First-principles data

Calculations on KAgOsBr6 (#149) with r²SCAN+rVV10 yield an in-plane (ab) electron effective mass of 1.3 m₀.
Calculations on trigonal Se (P3121) (at 2 GPa) with r²SCAN+D3(BJ) yield an a-axis length of 4.085 Å, a lattice parameter c of 5.069 Å and a calculated density of 5.370 g/cc. In experiments on Se (hexagonal, P3121) at ambient pressure, a = 4.36 Å (298 K). In experiments on Se (α, blue, hexagonal, P3121) at ambient pressure, the density is 4.79 g/cm³ (293 K).
Calculations on 1L-PtTe2/1L-HfS3 with r²SCAN+rVV10 with HSE06 band edges (remark: unreliable, as it has next to no gap; this method failed a lab check: barrier for holes) yield a band offset VBM(HfS3) − VBM(PtTe2) of -1.88 eV.
With r²SCAN, we obtain for BaCu6P2 (P4/mmm) a reflectivity for light of wavelength 450 nm of 37 %, a reflectivity for light of wavelength 550 nm of 45 %, a reflectivity for light of wavelength 633 nm of 46 % and a reflectivity for light of wavelength 650 nm of 45 %.
With HSE, we obtain for a silicon vacancy paired with an interstitial oxygen atom (V_{Si}–O_{i}) in beta-trisilicon tetranitride (remark: the host may rearrange around v_Si–O_i(-6); v_Si–O_i(-6) may not be converged; v_Si–O_i can rearrange into a lower defect; v_Si(-4) may not be converged; v_Si can rearrange into a lower defect; the host may rearrange around O_i(-2)) an E_bind for (V_{Si}-O_{i})[6−] formed from V_{Si}[4−] + O_{i}[2−] (positive if bound) of -1.89 eV.
Calculations on the Bi4O5I2(100) surface (#14) with r²SCAN+rVV10 yield an E_vac − E_VBM of 6.81 eV.
With r²SCAN, we obtain for CaNi2Pt3 (#191) a bulk modulus K of 164 GPa.
With HSE, we obtain for Fr3MnCl5 (#140) a calculated band gap Eg of 5.27 eV.
With r²SCAN, we obtain for Hf2PdCu3Al2 (P3m1) an imaginary part of the interband dielectric function at 3 eV of 15 and an imaginary part of the interband dielectric function at 5 eV of 9.9.
Calculations on Mn5Ru3 (#65) with r²SCAN yield a stiffness matrix element C44 of 125 GPa, a stiffness matrix element C55 of 131 GPa and a stiffness matrix element C66 of 140 GPa.
Calculations on zinc blende cadmium(II) telluride (#216) (under uniaxial strain of +4.5% in the [110] direction, other dimensions fixed) with PET-OMat-S (machine-learned potential) yield a strain energy Es of 12.24 meV per atom and a uniaxial normal stress (compression negative) of 2.333 GPa.
Calculations on manganese thiophosphate (#148) with r²SCAN+rVV10 shifted to the HSE06 gap yield a long-wavelength index of refraction of 2.44, an electronic part of the relative permittivity (εel) of 5.97, a RI at 589 nm of 2.57, an optical anisotropy Δn in the long-wavelength limit of 0.312, an optical birefringence at 589 nm of 0.371 and an Abbe number of 15.
Calculations on Ni3Fe(PO4)4 (#6) with r²SCAN+U yield a per-atom electron population of the occupied Ni(3d) states of 8.0, an occupied Ni 3d band centre relative to EF of -3.27 eV, a per-atom electron population of the occupied Fe(3d) states of 5.6, an occupied Fe 3d band centre relative to EF of -5.97 eV, a per-atom electron population of the occupied P(3p) states of 1.0 and an occupied P 3p band centre relative to EF of -5.33 eV.
Calculations on Nb2Ir2SiGe (#187) with WC yield a calculated band gap Eg of 0.00 eV.
Calculations on tristrontium aluminate (#139) with rigid-ion Morse (force field) (remark: without LO-TO splitting) yield a highest optical phonon frequency at Γ of 746 1/cm.
With r²SCAN, we obtain for YbAsO4 (I41/amd) a calculated band gap Eg of 0.95 eV.
Calculations on HfZrNb4 (#216) with r²SCAN (remark: metallic, and in good metals electrons carry most of the heat) yield a B/G ratio of 5.46, a compressional wave velocity of 4.52 km s⁻¹, a shear sound velocity of 1.73 km s⁻¹, a mean sound velocity vm of 1.96 km s⁻¹, a Debye temperature θD of 216 K and a κph,min of 0.60 W/(m·K).
With r²SCAN+rVV10, we obtain for AgInSnBr6 (#102) a principal EFG component Vzz at the Ag site of 1.24 ×10²¹ V/m², an EFG asymmetry (Ag) of 0.81, a principal EFG component Vzz at the In site of -1.19 ×10²¹ V/m², an EFG asymmetry (In) of 0.71, an unsigned quadrupole coupling constant (QCC) of In of 22.3 MHz and a highest-frequency In NQR line of 3.55 MHz.
With r²SCAN, we obtain for CuIn2S4 (#82) a N(E) within ~0.2 eV of EF of 0.769 states/eV per atom.
Calculations on a carbon atom occupying an oxygen lattice site paired with an iron atom occupying a gallium lattice site (C_{O}–Fe_{Ga}) in monoclinic gallium sesquioxide with HSE (remark: the host may rearrange around C_O–Fe_Ga(+6); C_O–Fe_Ga(+6) may not be converged; shallow levels aren't counted) yield a most positive stable charge state of 6 e.
With r²SCAN, we obtain for SrCu4Ag8 (I4/mmm) a calculated band gap Eg of 0.00 eV.
With r²SCAN, we obtain for a neutral Sc vacancy in YScZnAl (F-43m) (Sc-rich) an energy of formation with atoms fixed at their unrelaxed positions of 2.32 eV.
Calculations on LiCdIn2Br5 (#36) with r²SCAN+rVV10 yield a shortest Li–Br bond length of 2.46 Å, a shortest Cd–Br bond length of 2.76 Å and a shortest In–Br bond length of 3.12 Å.
With HSE06 + SOC, we obtain for n-type conduction in cubic perovskite lanthanum aluminium oxide a thermoelectric power (TEP) at 600 K with doping of 1e+18 per cubic centimetre of -544 uV/K, a thermoelectric power (TEP) at 600 K with doping of 1e+19 per cubic centimetre of -347 uV/K, a thermoelectric power (TEP) at 600 K with doping of 1e+20 per cubic centimetre of -164 uV/K and a thermoelectric power (TEP) at 600 K with doping of 1e+21 per cubic centimetre of -46 uV/K.